DFT results

| Crystal | Symmetry | Method | Result |
|---|---|---|---|
| Hf2Zr3MoN6 | P-62m | HSEsol | conventional cell volume (12 atoms) 134.3 Å³ |
| CsCu2InTe3 | Ama2 | r2SCAN+rVV10 | conventional cell volume (Z = 4) 874.7 Å³ |
| RhCoP | F-43m | r2SCAN+rVV10 | conventional cell volume (12 atoms) 150.1 Å³; volume per atom 12.50 Å³ |
| TiCuAl6 | Fm-3m | TM | conventional cell volume 478.2 Å³; number of formula units Z 4; volume per atom 14.94 Å³ |
| Nb2Co3Rh3 | Fmmm | HSEsol | conventional cell volume (Z = 4) 405.8 Å³ |
| Ni4AlSi | P21/m | DFT-r2SCAN | conventional cell volume 131.0 Å³; number of atoms in the cell 12; volume per atom 10.92 Å³ |
| MgZr4C3 | R-3m | DFT-r2SCAN | conventional cell volume (hexagonal axes) 385.0 Å³; number of formula units Z 3 |
| HoScB4 | Immm | DFT-r2SCAN | conventional cell volume (12 atoms) 132.2 Å³; volume per atom 11.02 Å³ |
| cubic PrH2 | - | RPBE | conventional cell volume 176.0 Å³; number of formula units Z 4 |
| Tl3FeF5 | Cmcm | r2SCAN+U | conventional cell volume 706.7 Å³; number of formula units Z 4; volume per atom 19.63 Å³ |
| Ag3RhNb2S6 | R-3m | DFT-r2SCAN | conventional cell volume (hexagonal axes, 36 atoms) 691.6 Å³; volume per atom 19.21 Å³ |
| PbVO2(SeO3)F | Pbca | PBE0 | conventional cell volume 1072 Å³; number of formula units Z 8 |
| HfNiAl | P-62m | DFT-r2SCAN | conventional cell volume (9 atoms) 138.9 Å³ |
| coesite (SiO2) | C2/c | BKS (force field) | conventional cell volume 555.8 Å³; number of atoms in the cell 48; volume per atom 11.58 Å³ |
| LiMnFeO4 | Cm | r2SCAN+U | conventional cell volume (28 atoms) 276.6 Å³; volume per atom 9.880 Å³ |
| Be8Si8Sb15P | C2 | HSEsol | conventional cell volume 1491 Å³; number of atoms in the cell 64; volume per atom 23.30 Å³ |
| Na4HF3 | Pm-3m | DFT-PBEsol | conventional cell volume (Z = 1) 101.1 Å³ |
| CdZn3O4 | Amm2 | MACE-MPA-0 (machine-learned potential) | conventional cell volume (16 atoms) 226.5 Å³ |
| Sr5CaO6 | C2/m | rigid-ion Morse (force field) | conventional cell volume (Z = 2) 394.0 Å³; volume per atom 16.41 Å³ |
| NaInS2 | R-3m | HSE06+D3 | conventional cell volume (hexagonal axes, 12 atoms) 237.8 Å³ |
| Os3As4Te2 | Pnnm | r2SCAN+rVV10 | conventional cell volume 340.0 Å³; number of formula units Z 2 |
| SrSnS2 | R-3m | DFT-PBEsol | conventional cell volume (hexagonal axes) 307.5 Å³; number of atoms in the cell 12 |
| NbW3Mo | Fmm2 | MACE-MPA-0 (machine-learned potential) | conventional cell volume 327.7 Å³; number of atoms in the cell 20 |
| Ti2SSe2Te | P3m1 | rVV10 | conventional cell volume 139.2 Å³; number of atoms in the cell 6 |
| Ti2V3Ni | R-3m | DFT-PBEsol | conventional cell volume (hexagonal axes, 18 atoms) 247.9 Å³ |
| Mg2MnWO6 | Pc | r2SCAN+U | conventional cell volume 209.6 Å³; number of formula units Z 2 |
| SrMnCoP2 | I-4m2 | DFT-r2SCAN | conventional cell volume 165.3 Å³; number of atoms in the cell 10 |
| KTaF6 | P42/mcm | DFT-HSE06 | conventional cell volume 281.8 Å³; number of atoms in the cell 16 |
| LiMgSb | P63mc | r2SCAN+rVV10 | conventional cell volume 144.2 Å³; number of atoms in the cell 6; volume per atom 24.04 Å³ |
| NbPt3S6Se2 | P3m1 | r2SCAN+D3(BJ) | conventional cell volume 237.9 Å³; number of formula units Z 1 |
| HfSn2PtTe8 | P2/m | r2SCAN+D3(BJ) | conventional cell volume (12 atoms) 373.2 Å³ |
| Ce2YO3 | P-3m1 | SevenNet-0 (machine-learned potential) | conventional cell volume (Z = 1) 90.23 Å³ |